Simulation summary

Task: estimate the r2SCAN+rVV10 result for BaGeTe3 in C2/m.
Answer: electron mass in a direction 19° away from the perpendicular to the b–c plane 0.40 mₑ, electron mass 19° off the c-axis 0.71 mₑ and conduction-band effective mass along b 0.75 mₑ

Q: What does DFT (r2SCAN) give for monoclinic AgInO5Se in #15?
A: The conduction-band effective mass along b is 0.31 mₑ, the electron mass 11° off the c-axis is 0.33 mₑ and the electron mass in a direction 11° away from the perpendicular to the b–c plane is 0.42 mₑ.

Q: What does DFT (r2SCAN) give for Ac2RuO5 in I4/m?
A: The electron effective mass along [001] is 0.54 mₑ.

Q: What does r2SCAN+rVV10 give for triclinic C14H18Cl2N6O6 in #2?
A: The conduction-band effective mass at 2° from the a axis is 2.5 mₑ and the electron effective mass at 3° from c* is 24 mₑ.

Task: estimate the r2SCAN+rVV10 result for monoclinic Cl2I4K2Np in #12.
Answer: conduction-band effective mass along b 2.6 mₑ and electron effective mass at 12° from c* 28 mₑ

Task: estimate the r2SCAN+rVV10 result for triclinic K2S2SeV in #2.
Answer: electron m* at 22° relative to [1−1−1] 1.4 mₑ, electron effective mass m* along a direction tilted 19° from the reciprocal axis b* 3.1 mₑ and conduction-band effective mass at 16° from the a axis 5.3 mₑ

Q: What does r2SCAN+rVV10 give for Cs2GeI2Br2 in I4/mmm?
A: The in-plane (ab) electron effective mass is 0.12 mₑ and the electron effective mass along [001] is 50 mₑ.

Task: estimate the DFT (r2SCAN) result for trigonal F6HgKRb in #156.
Answer: in-plane (ab) electron effective mass 3.6 mₑ

Task: estimate the DFT (r2SCAN) result for monoclinic B8O in #12.
Answer: conduction-band effective mass along b 0.42 mₑ, conduction-band effective mass at 6° from the a axis 0.70 mₑ and electron effective mass at 6° from c* 1.1 mₑ

Task: estimate the r2SCAN+rVV10 result for monoclinic Ce2K3PuSe6 in #12.
Answer: conduction-band effective mass along b 29 mₑ

Q: What does DFT (r2SCAN) give for orthorhombic As4Ba3Li4 in #71?
A: The conduction-band effective mass along b is 0.20 mₑ and the electron effective mass along [100] is 0.65 mₑ.

Task: estimate the DFT (r2SCAN) result for monoclinic K4(H2P2O7)2·H2O in #15.
Answer: electron mass in a direction 15° away from the perpendicular to the b–c plane 0.52 mₑ, electron mass 15° off the c-axis 0.55 mₑ and conduction-band effective mass along b 0.56 mₑ

Task: estimate the DFT (r2SCAN) result for tetragonal C4CdN4S4Zn in #82.
Answer: in-plane (ab) electron effective mass 3.0 mₑ and electron effective mass along [001] 3.2 mₑ

Task: estimate the DFT (r2SCAN) result for KSeO2F in P21/m.
Answer: electron effective mass along [100] 0.42 mₑ and conduction-band effective mass along b 6.2 mₑ

Task: estimate the DFT (r2SCAN) result for Pb3AlF9·H2O in P-1.
Answer: electron m* at 2° relative to [110] 0.91 mₑ, electron effective mass along [1−10] 1.2 mₑ and electron effective mass at 2° from c* 9.2 mₑ

Task: estimate the r2SCAN+rVV10 result for C11H9BrN2O2 in P-1.
Answer: electron m* at 4° relative to [1−11] 2.1 mₑ, conduction-band effective mass at 25° from the a axis 7.4 mₑ and electron m* at 10° relative to [1−1−1] 34 mₑ

Q: What does r2SCAN+rVV10 give for orthorhombic As4Ba2Na4Sr in #71?
A: The conduction-band effective mass along b is 0.21 mₑ, the electron effective mass along [100] is 1.0 mₑ and the electron effective mass along [001] is 10 mₑ.

Q: What does r2SCAN+rVV10 give for orthorhombic IInS in #59?
A: The electron effective mass along [100] is 0.27 mₑ, the conduction-band effective mass along b is 0.62 mₑ and the electron effective mass along [001] is 3.5 mₑ.

Task: estimate the DFT (r2SCAN) result for rhombohedral Ba6O18Sc2W3 in #166.
Answer: in-plane (ab) electron effective mass 1.3 mₑ

Task: estimate the DFT (r2SCAN) result for K2Mo2O7 in P-1.
Answer: electron effective mass m* along a direction tilted 22° from the reciprocal axis b* 3.9 mₑ and electron m* at 19° relative to [1−1−1] 5.8 mₑ

Q: What does r2SCAN+U+rVV10 give for triclinic Br8H2MoTl in #2?
A: The effective mass of electrons at an angle of 10° to the crystallographic b axis is 2.0 mₑ, the conduction-band effective mass at 17° from the a axis is 3.7 mₑ and the electron effective mass at 16° from c* is 14 mₑ.

Task: estimate the DFT (r2SCAN) result for tetragonal GeNa2O5Sn in #129.
Answer: in-plane (ab) electron effective mass 0.32 mₑ and electron effective mass along [001] 0.39 mₑ

Task: estimate the DFT (r2SCAN) result for monoclinic KO6Rb4Re in #12.
Answer: electron m* at 2° relative to [101] 1.2 mₑ, conduction-band effective mass along b 1.5 mₑ and electron effective mass along [10−1] 2.5 mₑ

Task: estimate the r2SCAN+rVV10 result for C3H5NO3 in P21/c.
Answer: electron m* at 4° relative to [101] 3.4 mₑ, conduction-band effective mass along b 3.5 mₑ and electron effective mass along [10−1] 8.3 mₑ